crystal; space group; functional; electrons per atom (filled shells, Ga 4s); band centre from the valence band top (filled shells, Ga 4s) [eV]; electrons per atom (filled shells, Ga 4p); band centre from the valence band top (filled shells, Ga 4p) [eV]; electrons per atom (filled shells, F 2p); band centre from the valence band top (filled shells, F 2p) [eV]
GaAg2TlF6; R-3, No. 148; r2SCAN meta-GGA; 0.4; -6.55; 0.6; -4.55; 5.6; -3.35